## Ni$_{3}$GaGe$_{2}$ in P6/mmm
r2SCAN results
formation energy per atom: -0.3 eV/atom

## Ca2La2MgTi3O12 in P1
r2SCAN results
formation energy per atom: -3.5 eV/atom

## Cu$_{3}$AlO$_{6}$ in R3
r2SCAN results
formation energy per atom: -1.2 eV/atom

## Ti$_{2}$Pd$_{2}$SiGe in Pmc2$_{1}$, 4/4 SL
PBEsol results
formation energy per atom: -0.9 eV/atom